The (100) face of CaB2C2 (I4/mcm, tetragonal) (5.3 Å thick) was studied in revTPSS, where its surface IP equals 4.69 eV. Within r2SCAN meta-GGA, the (001) face of La2Zn2SbAsO2 (P4mm, tetragonal) (outermost layer a half-occupied layer of Sb, subsurface La, from the bulk band edges) is found to have a surface IP of 5.23 eV. Within r2SCAN meta-GGA, the (010) face of Ba2Ta2O7 (Cmcm, orthorhombic) (outermost layer 2 O, subsurface Ba, from the bulk band edges) is found to have a surface IP of 7.27 eV. The (130) face of ordered PbZr0.2Ti0.8O3 (Cmm2, orthorhombic) (outermost layer O, subsurface TiO, from the bulk band edges) was studied in r2SCAN meta-GGA, where its surface IP equals 5.54 eV. The (010) face of Cu2MgSiSeS3 (Pmn21, orthorhombic) was studied in r2SCAN meta-GGA, where its surface IP equals 5.12 eV. Within HISS, a two-dimensional crystal of ScAgP2Se6 (P-31c, trigonal) (thickness 1 layer) is found to have a surface IP of 6.71 eV. Within HSE06 hybrid DFT, the (01-12) face of dolomite-type SrSn(BO3)2 (outermost layer a half-occupied layer of O, subsurface B, O, a half-occupied layer of O and SrSn, from the bulk band edges) is found to have a surface IP of 8.65 eV. Within DFT (PBEsol), the (001) surface of Ca2CdO3 (Immm) (5.0 Å film) is found to have a surface IP of 2.99 eV. The (100) face of ordered Ba0.8Sr0.2SnO3 (P4/mmm, tetragonal) (outermost layer Sn5O10, subsurface Ba4SrO5, from the bulk band edges) was studied in HSE06 hybrid DFT, where its surface IP equals 6.45 eV. Within HSE06 hybrid DFT, the (11-1) surface of Cu2Ga2TeSe3 (C2) (ending in Cu over GaSe2, from the bulk band edges) is found to have a surface IP of 5.48 eV. The (10-10) face of SbB2O4F (P32, trigonal) (outermost layer F, subsurface O and SbB, from the bulk band edges) was studied in HSE06 hybrid DFT, where its surface IP equals 8.58 eV. Within r2SCAN meta-GGA, the (01-12) surface of LiSr3SbO6 (R-3c) (ending in half a plane of LiSr over O, from the bulk band edges) is found to have a surface IP of 3.65 eV.